DFT results

GGA-PBEsol predicts that BaFe2TiO6 (barium iron titanium oxide) (R3) has a volume of the unit cell (hexagonal axes, Z = 3) of 347.5 Å³ and a volume per atom of 11.58 Å³. GGA-PBEsol predicts that Pb2HfNbO6 (lead hafnium niobium oxide) (P4/mmm) has a volume of the unit cell (Z = 1) of 135.2 Å³. PET-OMat-S (machine-learned potential) predicts that ZrRuN2 (zirconium ruthenium nitride) (R-3m) has a volume of the unit cell (hexagonal axes) of 128.3 Å³ and a number of formula units Z of 3. r²SCAN+U gives Na2CeScCl8 (P2/m) a volume of the unit cell of 328.4 Å³ and a number of atoms in the cell of 12. rev-vdW-DF2 gives Cd6S5Se (P31m) a volume of the unit cell of 317.8 Å³ and a number of atoms in the cell of 12. PBE+D3(BJ) predicts that VScAs3I3 (Pm) has a volume of the unit cell (8 atoms) of 221.7 Å³. GGA-PBEsol predicts that the Ag-Ni-Au-Sn compound AgNiAu3Sn (R3m) has a volume of the unit cell (hexagonal axes) of 316.9 Å³ and a number of formula units Z of 3. GGA-PBEsol predicts that the Co-Ti-Al compound CoTiAl6 (P-6m2) has a volume of the unit cell (8 atoms) of 124.2 Å³. GGA-PBEsol predicts that the Ta-Co compound Ta2Co (I4/mcm) has a volume of the unit cell of 180.7 Å³ and a number of formula units Z of 4. r²SCAN predicts that Rb2BrClF8 (Immm) has a volume of the unit cell of 409.7 Å³, a number of atoms in the cell of 24 and a volume per atom of 17.07 Å³. PET-OMAD-S (machine-learned potential) gives AlB2-type ZrB2 a volume of the unit cell (Z = 1) of 30.23 Å³. PET-OMat-S (machine-learned potential) gives the Nb-Mg-Pd compound Nb6MgPd3 (Amm2) a volume of the unit cell of 348.8 Å³, a number of formula units Z of 2 and a volume per atom of 17.44 Å³. EAM (force field) predicts that L1₁-ordered PtCu has a volume of the unit cell (hexagonal axes) of 76.86 Å³ and a number of atoms in the cell of 6. GGA-PBEsol predicts that ordered Cs0.5K0.5MgSb (P4mm) has a volume of the unit cell of 203.0 Å³, a number of atoms in the cell of 6 and a volume per atom of 33.83 Å³. MACE-MPA-0 (machine-learned potential) gives the Mn-Fe-Pd-Ni compound MnFePd3Ni3 (P2/m) a volume of the unit cell (8 atoms) of 106.1 Å³ and a volume per atom of 13.26 Å³. SevenNet-0 (machine-learned potential) gives LaFeC2 (lanthanum iron carbide) (Cc) a volume of the unit cell (Z = 4) of 220.4 Å³. Stillinger-Weber (force field) gives ordered ZnSe0.4Te0.6 (Cm) a volume of the unit cell of 522.1 Å³ and a number of atoms in the cell of 20. EAM (force field) predicts that Ag has a volume of the unit cell (4 atoms) of 68.39 Å³ and a volume per atom of 17.10 Å³. GGA-PBE predicts that Ga2NSb (R3m) has a volume of the unit cell (hexagonal axes, Z = 3) of 238.5 Å³ and a volume per atom of 19.88 Å³. r²SCAN gives NaTmGeO4 (Pnma) a volume of the unit cell of 374.1 Å³ and a number of atoms in the cell of 28. r²SCAN gives the Mg-Y-Pd compound Mg2YPd3 (P4/mmm) a volume of the unit cell (6 atoms) of 106.3 Å³ and a volume per atom of 17.72 Å³. r²SCAN+rVV10 gives RbTl2TaI8 (rubidium thallium tantalum iodide) (P2/m) a volume of the unit cell (Z = 1) of 509.2 Å³. PET-MAD-S 1.6 (machine-learned potential) gives Be6TeS5 (Cm) a volume of the unit cell (Z = 2) of 373.8 Å³ and a volume per atom of 15.57 Å³. r²SCAN+rVV10 gives Hg3UCl6 (mercury uranium chloride) (C2/c) a volume of the unit cell of 1237 Å³, a number of formula units Z of 4 and a volume per atom of 30.92 Å³. r²SCAN+D3(BJ) predicts that CaSc2O4 (Cmcm) has a volume of the unit cell of 327.8 Å³ and a number of formula units Z of 4. r²SCAN predicts that ScAl3N4 (P3m1) has a volume of the unit cell of 90.93 Å³ and a number of formula units Z of 1. DFT-LDA predicts that SrTaNb2O6 (strontium tantalum niobium oxide) (Amm2) has a volume of the unit cell of 244.8 Å³, a number of atoms in the cell of 20 and a volume per atom of 12.24 Å³. r²SCAN gives Rb3TeH (Pm-3m) a volume of the unit cell (5 atoms) of 176.4 Å³ and a volume per atom of 35.27 Å³. r²SCAN gives GaAl3N4 (gallium aluminum nitride) (R-3m) a volume of the unit cell (hexagonal axes) of 204.4 Å³, a number of formula units Z of 3 and a volume per atom of 8.515 Å³. MS-B86bl gives MoHfTaC3 (molybdenum hafnium tantalum carbide) (Imm2) a volume of the unit cell (12 atoms) of 134.4 Å³. HSE gives Cu2O (copper oxide) (Pn-3m) a volume of the unit cell (6 atoms) of 78.49 Å³. GGA-PBEsol gives beta-Cu2BaS2 a volume of the unit cell (10 atoms) of 184.7 Å³.